{"compound": "Ga5CuSc6", "space_group": "Cmmm", "method": "r2SCAN", "elastic shear modulus [GPa]": 42.8, "Young modulus [GPa]": 110, "Poisson's ratio (μ)": 0.29, "ρ_calc [g/cm³]": 5.13, "bulk modulus (K) [GPa]": 86.4, "universal anisotropy factor AU": 3.1}
{"compound": "Ru3Mo", "space_group": "P63/mmc", "method": "r2SCAN", "elastic shear modulus [GPa]": 172, "Young modulus [GPa]": 439, "Poisson's ratio (μ)": 0.27, "ρ_calc [g/cm³]": 11.9, "bulk modulus (K) [GPa]": 321, "universal anisotropy factor AU": 0.04}
{"compound": "Ta2MgSr3O9", "space_group": "P-3m1", "method": "r2SCAN", "elastic shear modulus [GPa]": 95, "Young modulus [GPa]": 236}
{"compound": "CrSrF4", "space_group": "I4/mcm", "method": "r2SCAN+U", "elastic shear modulus [GPa]": 30, "Young modulus [GPa]": 79}
{"compound": "W2CrB2", "space_group": "P4/mbm", "method": "r2SCAN", "elastic shear modulus [GPa]": 216, "Young modulus [GPa]": 531, "Poisson's ratio (μ)": 0.23, "ρ_calc [g/cm³]": 13.9, "bulk modulus (K) [GPa]": 329, "universal anisotropy factor AU": 0.12}
{"compound": "CrTa2Se4", "space_group": "C2/m", "method": "r2SCAN", "elastic shear modulus [GPa]": 46.7, "Young modulus [GPa]": 118, "Poisson's ratio (μ)": 0.26, "ρ_calc [g/cm³]": 8.74, "bulk modulus (K) [GPa]": 82.1, "universal anisotropy factor AU": 0.54}
{"compound": "Pd2Ba3O4Br2", "space_group": "I4/mmm", "method": "r2SCAN+rVV10", "elastic shear modulus [GPa]": 39, "Young modulus [GPa]": 96}
{"compound": "TaZn2N3", "space_group": "Cmc21", "method": "r2SCAN+rVV10", "elastic shear modulus [GPa]": 59, "Young modulus [GPa]": 159}
{"compound": "IrRhSr", "space_group": "Imma", "method": "r2SCAN", "elastic shear modulus [GPa]": 51.9, "Young modulus [GPa]": 139, "Poisson's ratio (μ)": 0.33, "ρ_calc [g/cm³]": 11.2, "bulk modulus (K) [GPa]": 139, "universal anisotropy factor AU": 0.13}
{"compound": "ScZr2", "space_group": "P6/mmm", "method": "PBEsol", "elastic shear modulus [GPa]": 53, "Young modulus [GPa]": 131}
{"compound": "GaMn", "space_group": "I4/mmm", "method": "r2SCAN", "elastic shear modulus [GPa]": 44.2, "Young modulus [GPa]": 111, "Poisson's ratio (μ)": 0.26, "ρ_calc [g/cm³]": 6.55, "bulk modulus (K) [GPa]": 76.6, "universal anisotropy factor AU": 0.13}
{"compound": "Ga3PtY4", "space_group": "Pmm2", "method": "r2SCAN", "elastic shear modulus [GPa]": 32.0, "Young modulus [GPa]": 84.5, "Poisson's ratio (μ)": 0.32, "ρ_calc [g/cm³]": 6.73, "bulk modulus (K) [GPa]": 78.1, "universal anisotropy factor AU": 2.0}
{"compound": "NiMnTi2Si2", "space_group": "Pmn21", "method": "r2SCAN+rVV10", "elastic shear modulus [GPa]": 102, "Young modulus [GPa]": 252}
{"compound": "Ga2Y4O", "space_group": "P21/m", "method": "r2SCAN", "elastic shear modulus [GPa]": 30.9, "Young modulus [GPa]": 79.5, "Poisson's ratio (μ)": 0.29, "ρ_calc [g/cm³]": 4.97, "bulk modulus (K) [GPa]": 61.4, "universal anisotropy factor AU": 2.2}
{"compound": "VTaC", "space_group": "P3m1", "method": "r2SCAN", "elastic shear modulus [GPa]": 126, "Young modulus [GPa]": 323}
{"compound": "ZnNiLa", "space_group": "C2/m", "method": "r2SCAN", "elastic shear modulus [GPa]": 19.1, "Young modulus [GPa]": 52.5, "Poisson's ratio (μ)": 0.37, "ρ_calc [g/cm³]": 7.31, "bulk modulus (K) [GPa]": 66.3, "universal anisotropy factor AU": 1.5}
{"compound": "InAg5", "space_group": "R32", "method": "r2SCAN", "elastic shear modulus [GPa]": 26.9, "Young modulus [GPa]": 73.9, "Poisson's ratio (μ)": 0.37, "ρ_calc [g/cm³]": 10.1, "bulk modulus (K) [GPa]": 97.9, "universal anisotropy factor AU": 0.41}
{"compound": "Pt3Ni4W", "space_group": "C2/m", "method": "r2SCAN", "elastic shear modulus [GPa]": 101, "Young modulus [GPa]": 267, "Poisson's ratio (μ)": 0.33, "ρ_calc [g/cm³]": 16.1, "bulk modulus (K) [GPa]": 254, "universal anisotropy factor AU": 0.67}
{"compound": "C4H8AgNO3S2", "space_group": "P21/c", "method": "r2SCAN+rVV10", "elastic shear modulus [GPa]": 5.4, "Young modulus [GPa]": 14.4, "Poisson's ratio (μ)": 0.34, "ρ_calc [g/cm³]": 2.33, "bulk modulus (K) [GPa]": 14.9, "universal anisotropy factor AU": 2.1}
{"compound": "Fe3OF5", "space_group": "Pmn21", "method": "r2SCAN+U", "elastic shear modulus [GPa]": 40.6, "Young modulus [GPa]": 110, "Poisson's ratio (μ)": 0.35, "ρ_calc [g/cm³]": 4.36, "bulk modulus (K) [GPa]": 123, "universal anisotropy factor AU": 1.4}
{"compound": "Sc2ZrCoCu2Al3", "space_group": "Amm2", "method": "r2SCAN", "elastic shear modulus [GPa]": 52.6, "Young modulus [GPa]": 137, "Poisson's ratio (μ)": 0.30, "ρ_calc [g/cm³]": 5.07, "bulk modulus (K) [GPa]": 115, "universal anisotropy factor AU": 0.68}
{"compound": "HgCd3O4", "space_group": "Pmn21", "method": "r2SCAN", "elastic shear modulus [GPa]": 11.5, "Young modulus [GPa]": 33.2, "Poisson's ratio (μ)": 0.44, "ρ_calc [g/cm³]": 7.53, "bulk modulus (K) [GPa]": 84.8, "universal anisotropy factor AU": 0.73}
{"compound": "antiperovskite SnCa3O", "method": "r2SCAN", "elastic shear modulus [GPa]": 52, "Young modulus [GPa]": 121}
{"compound": "Cu2Y2Ge3", "space_group": "Cmcm", "method": "r2SCAN", "elastic shear modulus [GPa]": 68, "Young modulus [GPa]": 167}